Computed values

LDA run on L21 AlFe₂V, compare: elements finished: DFT-LDA atomic volume = 10.89 Å³ per atom, LDA-calculated formation enthalpy ΔH_f at 0 K = -0.459 eV per atom